Calculated properties

Q: What does PBEsol give for ZnSiN2 in R-3m?
A: The unit cell volume (hexagonal axes, 12 atoms) is 102.7 Å³.

Task: estimate the PBEsol result for CuFeHf<sub>3</sub> in Fmmm, #69.
Answer: unit cell volume (40 atoms) 693.8 Å³

Task: estimate the PBEsol result for ZnLi<sub>3</sub>Ni<sub>8</sub>Ge<sub>4</sub> in I4/mmm, #139.
Answer: unit cell volume 371.7 Å³, number of formula units Z 2 and volume per atom 11.61 Å³

Task: estimate the r²SCAN result for hafnium monosulfide in P6<sub>3</sub>/mmc, #194.
Answer: unit cell volume (4 atoms) 67.40 Å³ and volume per atom 16.85 Å³

Q: What does r2SCAN+rVV10 give for PbIn<sub>4</sub>Sr<sub>3</sub> in Cmcm, #63?
A: The unit cell volume is 992.6 Å³, the number of formula units Z is 4 and the volume per atom is 31.02 Å³.

Q: What does PBEsol give for Au<sub>4</sub>AgCa<sub>2</sub>Sb<sub>3</sub> in P-4m2, #115?
A: The unit cell volume (10 atoms) is 231.0 Å³.

Task: estimate the rVV10 result for NbHf<sub>2</sub>Se<sub>6</sub> in R-3, #148.
Answer: unit cell volume (hexagonal axes) 663.7 Å³ and number of formula units Z 3

Q: What does vdW-DF-C09 give for Ru2CoPdSi8 in R3m?
A: The unit cell volume (hexagonal axes) is 530.6 Å³, the number of formula units Z is 3 and the volume per atom is 14.74 Å³.

Task: estimate the r2SCAN+D3(BJ) result for AuCuIn2Te4 in I-4.
Answer: unit cell volume 499.7 Å³ and number of atoms in the cell 16

Q: What does LAK give for β-PbLi in Pm-3m, #221?
A: The unit cell volume (Z = 1) is 48.18 Å³.

Task: estimate the PET-OMAD-S (machine-learned potential) result for SnInNb<sub>6</sub> in Pm-3, #200.
Answer: unit cell volume (Z = 1) 145.6 Å³

Task: estimate the HISS result for Cu<sub>5</sub>Pd in Cmmm, #65.
Answer: unit cell volume 150.0 Å³ and number of formula units Z 2

Q: What does r²SCAN give for Zn<sub>5</sub>CuO<sub>6</sub> in P3m1, #156?
A: The unit cell volume is 141.8 Å³ and the number of atoms in the cell is 12.

Q: What does r2SCAN+rVV10 give for rubidium cobalt fluoride in Pm-3m, #221?
A: The unit cell volume is 68.40 Å³ and the number of formula units Z is 1.

Task: estimate the PBE result for BiLiO<sub>2</sub> in R-3m, #166.
Answer: unit cell volume (hexagonal axes) 165.5 Å³ and number of formula units Z 3

Task: estimate the r²SCAN result for TiSiC<sub>2</sub> in P3m1, #156.
Answer: unit cell volume 187.3 Å³, number of formula units Z 4 and volume per atom 11.71 Å³

Task: estimate the r²SCAN result for half-Heusler NiLuSb.
Answer: unit cell volume 241.2 Å³ and number of formula units Z 4

Task: estimate the PET-MAD-S 1.6 (machine-learned potential) result for SiGe<sub>7</sub> in P-43m, #215.
Answer: unit cell volume 180.4 Å³, number of formula units Z 1 and volume per atom 22.54 Å³

Q: What does r²SCAN give for AlPtO<sub>4</sub> in Cmmm, #65?
A: The unit cell volume (12 atoms) is 118.8 Å³.

Q: What does r²SCAN give for PtIrCo<sub>4</sub>Ti<sub>2</sub> in P4/mmm, #123?
A: The unit cell volume is 98.99 Å³ and the number of atoms in the cell is 8.

Q: What does SCAN+rVV10 give for ZrGe<sub>4</sub>SiN<sub>8</sub> in I-4, #82?
A: The unit cell volume is 327.0 Å³ and the number of formula units Z is 2.

Task: estimate the PBE result for Cu<sub>4</sub>Dy<sub>3</sub>Ge<sub>4</sub> in Immm, #71.
Answer: unit cell volume 390.5 Å³, number of formula units Z 2 and volume per atom 17.75 Å³

Task: estimate the PBE+D3(BJ) result for zinc-blende cadmium telluride in F-43m, #216.
Answer: unit cell volume 277.0 Å³ and number of atoms in the cell 8

Task: estimate the r²SCAN result for Zr3Al2 in P4/mbm.
Answer: unit cell volume 205.3 Å³ and number of atoms in the cell 10